{"compound": "Ru4Al13", "space_group": "C2/m, no. 12", "method": "r2SCAN meta-GGA", "reflectance (450 nm) [%]": 41, "reflectance (550 nm) [%]": 41, "reflectance (633 nm) [%]": 40, "reflectance (650 nm) [%]": 40}
{"compound": "HfTi4In", "space_group": "Cmmm", "method": "r2SCAN meta-GGA", "reflectance (450 nm) [%]": 56, "reflectance (550 nm) [%]": 57, "reflectance (633 nm) [%]": 58, "reflectance (650 nm) [%]": 58}
{"compound": "RhPt2Cu8", "space_group": "C2/m", "method": "r2SCAN meta-GGA", "reflectance (450 nm) [%]": 57, "reflectance (550 nm) [%]": 63, "reflectance (633 nm) [%]": 67, "reflectance (650 nm) [%]": 67}
{"compound": "C15 Laves phase BaPd2", "space_group": "Fd-3m", "method": "r2SCAN meta-GGA", "reflectance (450 nm) [%]": 45, "reflectance (550 nm) [%]": 50, "reflectance (633 nm) [%]": 54, "reflectance (650 nm) [%]": 55}
{"compound": "Nb3WMo8", "space_group": "Immm, no. 71", "method": "r2SCAN meta-GGA", "reflectance (450 nm) [%]": 60, "reflectance (550 nm) [%]": 56, "reflectance (633 nm) [%]": 59, "reflectance (650 nm) [%]": 60}
{"compound": "Ag2Ga4Al3", "space_group": "P-1, no. 2", "method": "r2SCAN meta-GGA", "reflectance (450 nm) [%]": 82, "reflectance (550 nm) [%]": 80, "reflectance (633 nm) [%]": 79, "reflectance (650 nm) [%]": 79}
{"compound": "ScZrCoRh", "space_group": "F-43m", "method": "r2SCAN meta-GGA", "reflectance (450 nm) [%]": 42, "reflectance (550 nm) [%]": 47, "reflectance (633 nm) [%]": 53, "reflectance (650 nm) [%]": 52}
{"compound": "HfTiAs2", "space_group": "P6_3mc, no. 186", "method": "r2SCAN meta-GGA", "reflectance (450 nm) [%]": 39, "reflectance (550 nm) [%]": 45, "reflectance (633 nm) [%]": 50, "reflectance (650 nm) [%]": 50}
{"compound": "TaNi2Te2", "space_group": "Pnma, no. 62", "method": "r2SCAN+rVV10", "reflectance (450 nm) [%]": 44, "reflectance (550 nm) [%]": 46, "reflectance (633 nm) [%]": 49, "reflectance (650 nm) [%]": 49}
{"compound": "NiBiAs", "space_group": "P21/c", "method": "r2SCAN meta-GGA", "reflectance (450 nm) [%]": 62, "reflectance (550 nm) [%]": 61, "reflectance (633 nm) [%]": 61, "reflectance (650 nm) [%]": 61}
{"compound": "Sr8Pt2In", "space_group": "C2/m, no. 12", "method": "r2SCAN meta-GGA", "reflectance (450 nm) [%]": 43, "reflectance (550 nm) [%]": 51, "reflectance (633 nm) [%]": 57, "reflectance (650 nm) [%]": 58}
{"compound": "Ca2In17", "space_group": "R-3m, no. 166", "method": "r2SCAN meta-GGA", "reflectance (450 nm) [%]": 79, "reflectance (550 nm) [%]": 82, "reflectance (633 nm) [%]": 82, "reflectance (650 nm) [%]": 82}
{"compound": "CuAgIn2", "space_group": "Amm2, no. 38", "method": "r2SCAN meta-GGA", "reflectance (450 nm) [%]": 78, "reflectance (550 nm) [%]": 76, "reflectance (633 nm) [%]": 76, "reflectance (650 nm) [%]": 76}
{"compound": "BiInO4", "space_group": "Cmmm, no. 65", "method": "r2SCAN meta-GGA", "reflectance (450 nm) [%]": 19, "reflectance (550 nm) [%]": 18, "reflectance (633 nm) [%]": 19, "reflectance (650 nm) [%]": 19}
{"compound": "Sc3Pd7Si4", "space_group": "C2/m, no. 12", "method": "r2SCAN meta-GGA", "reflectance (450 nm) [%]": 49, "reflectance (550 nm) [%]": 54, "reflectance (633 nm) [%]": 52, "reflectance (650 nm) [%]": 52}
{"compound": "Ta3NiB3", "space_group": "Cmcm, no. 63", "method": "r2SCAN meta-GGA", "reflectance (450 nm) [%]": 48, "reflectance (550 nm) [%]": 48, "reflectance (633 nm) [%]": 50, "reflectance (650 nm) [%]": 50}
{"compound": "Sr2Pd3Sn4Bi", "space_group": "P-4m2", "method": "r2SCAN meta-GGA", "reflectance (450 nm) [%]": 49, "reflectance (550 nm) [%]": 53, "reflectance (633 nm) [%]": 57, "reflectance (650 nm) [%]": 58}
{"compound": "AuIBr", "space_group": "P-1, no. 2", "method": "r2SCAN+rVV10", "reflectance (450 nm) [%]": 18, "reflectance (550 nm) [%]": 29, "reflectance (633 nm) [%]": 28, "reflectance (650 nm) [%]": 28}
{"compound": "Mg3Pt2Zn4", "space_group": "P-3m1, no. 164", "method": "r2SCAN meta-GGA", "reflectance (450 nm) [%]": 43, "reflectance (550 nm) [%]": 44, "reflectance (633 nm) [%]": 77, "reflectance (650 nm) [%]": 80}
{"compound": "Ta6W5Mo", "space_group": "Immm", "method": "r2SCAN meta-GGA", "reflectance (450 nm) [%]": 49, "reflectance (550 nm) [%]": 48, "reflectance (633 nm) [%]": 54, "reflectance (650 nm) [%]": 56}
{"compound": "Fe2NiPt3", "space_group": "Cmmm, no. 65", "method": "r2SCAN meta-GGA", "reflectance (450 nm) [%]": 64, "reflectance (550 nm) [%]": 62, "reflectance (633 nm) [%]": 62, "reflectance (650 nm) [%]": 62}
{"compound": "ZnIn2Sn", "space_group": "P4/mmm, no. 123", "method": "r2SCAN meta-GGA", "reflectance (450 nm) [%]": 89, "reflectance (550 nm) [%]": 88, "reflectance (633 nm) [%]": 86, "reflectance (650 nm) [%]": 86}
{"compound": "Ni2Ga", "space_group": "P-3m1, no. 164", "method": "r2SCAN meta-GGA", "reflectance (450 nm) [%]": 46, "reflectance (550 nm) [%]": 55, "reflectance (633 nm) [%]": 60, "reflectance (650 nm) [%]": 61}
{"compound": "SrCuGe", "space_group": "I4_1md, no. 109", "method": "r2SCAN meta-GGA", "reflectance (450 nm) [%]": 41, "reflectance (550 nm) [%]": 55, "reflectance (633 nm) [%]": 61, "reflectance (650 nm) [%]": 61}